Simulation summary

1. Li3Ca4Zn5 [P-6m2]: r²SCAN density 3.25 g/cm³, energy above competing phases 22 meV/atom, cohesive energy 1.89 eV/atom, states at Fermi level 0.55 per eV per atom
2. InB₃N₄ [P4̄3m], (001) in-plane biaxial strain of -0.75%: GGA-PBEsol density 5.345 g/cm³, mean distance to the nearest neighbour 1.697 Å, shortest distance from In to its first shell of neighbours 1.958 Å, longest distance from In to its first shell of neighbours 1.958 Å, strain normal to the (001) plane 0.614 %
3. ScNiP [Pnma]: r²SCAN density 5.39 g/cm³, energy above competing phases -69 meV/atom, cohesive energy 5.30 eV/atom, states at Fermi level 0.05 per eV per atom
4. ordered Si₀.₅Ge₀.₅ [R3̄m]: GGA-PBE volume 22.1 Å³/atom
5. KBiS2 [R-3m], on the lattice of TlBiS2: GGA-PBE (remark: doubtful) hole mass (harmonic mean over directions) 1.701 m_e
6. YLiOTe [P3m1]: MACE-MPA-0 (machine-learned potential) lowest optical phonon at the zone centre (negative if imaginary) 74.10 cm⁻¹
7. NiCoAc₂O₆ [R3̄]: r2SCAN+U lead of parallel spins with both orders on one structure 72.8 meV per magnetic atom, change of the lead of parallel spins for each 1% more volume -0.44 meV per magnetic atom, excess volume of parallel spins over the opposed order -0.07 %, size of the moments with parallel spins over that in the opposed order 1.07
8. GaAlP2 [P3m1], +2% uniaxial strain along [0001]: GGA-PBEsol elastic constant C33 172.6 GPa, elastic constant C44 38.19 GPa, energy relative to the unstrained cell 4.076 meV/atom, uniaxial stress, positive in tension 3.228 GPa, Poisson's ratio (Hill average) 0.252, longitudinal speed of sound in a polycrystal 6.714 km/s